## MgO₆Sr₂Te in C2/m, substitutional N impurity at the O site, 8j, frac. coords. 0.02 0.26 0.28
r2SCAN with HSE06 band edges results
emission bandwidth at 300 K for hole capture by a center of charge -1: 0.66 eV

## orthorhombic perovskite HfO₃Sr in Pnma, substitutional Ce impurity at the Sr site
r2SCAN with HSE06 band edges results
remark: further charges may be stable
luminescence band width at 300 K for capture of an electron by the defect with charge +2: 0.59 eV

## AlGaSe₆Zn₃ in R3, substitutional Mg impurity at the Ga site
r2SCAN with HSE06 band edges results
remark: further charges may be stable
luminescence band width at 300 K for capture of an electron by the defect with charge 0: 0.37 eV

## As₃Be₂PSn₂ in C2, vacancy on the P sublattice
r2SCAN with HSE06 band edges results
emission bandwidth at 300 K for hole capture by a center of charge -1: 0.23 eV